Calculated properties

Task: estimate the r2SCAN+U result for FeSrO₃ (C222₁, orthorhombic).
Answer: V_zz(Fe) -2.26 ×10²¹ V/m² and EFG asymmetry parameter η at the Fe site 0.91

Task: estimate the r²SCAN result for AgMgSr₆ (I4/mmm, tetragonal).
Answer: V_zz(Mg) -0.05 ×10²¹ V/m², EFG asymmetry parameter η at the Mg site 0.00, absolute value of the nuclear quadrupole coupling constant of magnesium 0.229 MHz, highest ν_NQR(Mg) 0.069 MHz, V_zz(Ag) 2.48 ×10²¹ V/m² and EFG asymmetry parameter η at the Ag site 0.00

Q: What does r2SCAN+rVV10 give for SnMnS₃ (Pnma, orthorhombic)?
A: The V_zz(Mn) is -1.43 ×10²¹ V/m², the EFG asymmetry parameter η at the Mn site is 0.63, the absolute value of the nuclear quadrupole coupling constant of manganese is 11.4 MHz, the highest ν_NQR(Mn) is 3.21 MHz, the V_zz(Sn) is -12.4 ×10²¹ V/m² and the EFG asymmetry parameter η at the Sn site is 0.58.

Q: What does r²SCAN give for HfTiO4 (P-1)?
A: The V_zz(Hf) is -17.6 ×10²¹ V/m², the EFG asymmetry parameter η at the Hf site is 0.91, the absolute value of the nuclear quadrupole coupling constant of hafnium is 1436 MHz, the highest ν_NQR(Hf) is 280 MHz, the V_zz(Ti) is -4.90 ×10²¹ V/m² and the EFG asymmetry parameter η at the Ti site is 0.33.